Computed values

V6FeGe (Pm-3)
functional: DFT-r2SCAN
NN V–V separation: 2.28 Å
nearest-neighbour V–Fe distance: 2.61 Å
nearest-neighbour V–Ge distance: 2.64 Å

BaHfP2 (R-3m)
functional: DFT-HSE06
softest optical mode frequency at q = 0 (negative if unstable): 83.09 cm⁻¹

Fe6Ga2N (P4/mmm), Cr-on-Fe substitution (12-fold site), site fraction 1/24
functional: PBEsol+DMFT
highest long-lived on-site d-electron moment in the paramagnetic (PM) phase: 2.635 μ_B
maximum equal-time d-shell moment: 3.198 μ_B

R-3m KDyS2(10-14) on F-43m NdPdBi(110)
functional: r2SCAN+rVV10 with HSE06 band edges
remark: 4f levels left out
VBO (KDyS2 relative to NdPdBi): -2.60 eV
CBO (KDyS2 relative to NdPdBi): 0.35 eV

Y2AuAl (P4/mmm)
functional: DFT-r2SCAN
interband part of Im ε(ω) at a photon energy of 0.5 eV: 26
interband part of Im ε(ω) at a photon energy of 0.75 eV: 25
interband part of Im ε(ω) at a photon energy of 1 eV: 21
interband part of Im ε(ω) at a photon energy of 1.25 eV: 27
interband part of Im ε(ω) at a photon energy of 1.5 eV: 24
interband part of Im ε(ω) at a photon energy of 2 eV: 21

Be4CdZn3Te8 (P3m1)
functional: DFT-PBEsol
remark: without LO-TO splitting
ω_max(Γ): 485 cm⁻¹

Zr2NiZn3 (P63/mmc)
functional: DFT-r2SCAN
interband part of Im ε(ω) at a photon energy of 0.5 eV: 62
interband part of Im ε(ω) at a photon energy of 0.75 eV: 58
interband part of Im ε(ω) at a photon energy of 1 eV: 45
interband part of Im ε(ω) at a photon energy of 1.25 eV: 33
interband part of Im ε(ω) at a photon energy of 1.5 eV: 28
interband part of Im ε(ω) at a photon energy of 2 eV: 17

YAgSSe (Cmm2)
functional: evGW0@PBEsol
calculated energy gap: 1.82 eV